Computed values

We ran MGGAC on Cu2ZnSiO4 (I-4) and found that its D(E) averaged from about 0.2 eV below to about 0.2 eV above E_F is 0.548 states/eV per atom.